Computed values

Crystal & Symmetry & System & Functional & Result \\
\hline
NiMoSb2 & P63/mmc & - & HSE & compression modulus 146 GPa \\
Ca1 Mg1 Sn1 & P4/nmm, no. 129 & at a temperature of 600 K & r²SCAN & frequency below which phonons contribute 50% of κL in 100 nm grains 67 cm^-1; frequency below which phonons contribute 90% of κL in 100 nm grains 183 cm^-1 \\
junction between Al0.4375Ga0.5625P0.5Sb0.5 and Al0.25Ga0.75As0.75Sb0.25 on a (001) GaAs substrate & - & - & HSE06+SOC & conduction-band offset (Al0.25Ga0.75As0.75Sb0.25 minus Al0.4375Ga0.5625P0.5Sb0.5) 0.021 eV; valence-band offset (Al0.4375Ga0.5625P0.5Sb0.5 minus Al0.25Ga0.75As0.75Sb0.25) -0.065 eV; calculated energy gap of Al0.4375Ga0.5625P0.5Sb0.5 1.309 eV; calculated energy gap of Al0.25Ga0.75As0.75Sb0.25 1.266 eV \\
InSbS2Se & P21/m & - & PET-OMat-S+D3(BJ) (machine-learned potential) & volume per atom 25.4 Å^3/atom \\
Hf1 Ni10 Sc1 & Pmmm, no. 47 & - & r2SCAN+SOC & dimensionless magnetic hardness (κ) 1.57; theoretical (BH)_max 13 kJ/m³; spin magnetization 0.26 T \\
PbVO3Cl & Pnma & - & r2SCAN and r2SCAN+rVV10 & highest polar LO phonon frequency 1012 cm^-1 \\
P4/nmm LaOBr(001) on P21/m TiS3(001), fit 2 & - & - & r2SCAN+rVV10 & W_sep 0.230 J/m²; shortest interfacial contact distance 3.41 angstrom; potential step due to the interface dipole 0.0295 eV \\
Sc4CoCu2Zn & R-3m & - & r²SCAN & size of the Cu NMR quadrupolar coupling CQ 2.70 MHz; maximum copper nuclear quadrupole resonance (NQR) frequency 1.35 MHz; EFG tensor eigenvalue Vzz for Zn -0.40 ×10²¹ V/m²; asymmetry parameter η of the Zn EFG tensor 0.00; size of the Zn NMR quadrupolar coupling CQ 1.19 MHz; maximum zinc nuclear quadrupole resonance (NQR) frequency 0.358 MHz \\
Ba4MgSe5 & R-3m & - & PET-OMAD-S (machine-learned potential) & elastic stiffness constant C44 29.57 GPa; VRH Poisson's ratio 0.305; isotropic aggregate VP 3.643 km s⁻¹; vt (polycrystal) 1.930 km s⁻¹; Debye temperature ΘD from the average sound velocity 202.6 K \\
Cu2MgSiSe4 & I-42m & - & r²SCAN & 1D u_rms(Cu) at 298 K 0.134 angstrom; 1D u_rms(Mg) at 298 K 0.123 angstrom; 1D u_rms(Si) at 298 K 0.092 angstrom; 1D u_rms(Se) at 298 K 0.101 angstrom \\
ordered Cs0.5Rb1.5O & Pn-3m, no. 224 & - & r2SCAN+rVV10 & electron effective mass m* 0.37 mₑ \\
AlAsS3 & C2/m & electrons & HSE06+SOC & absolute Seebeck coefficient S(T = 900 K) at doping level N = 1e+18 cm⁻³ -678 uV/K; absolute Seebeck coefficient S(T = 900 K) at doping level N = 1e+19 cm⁻³ -479 uV/K; absolute Seebeck coefficient S(T = 900 K) at doping level N = 1e+20 cm⁻³ -283 uV/K; absolute Seebeck coefficient S(T = 900 K) at doping level N = 1e+21 cm⁻³ -103 uV/K \\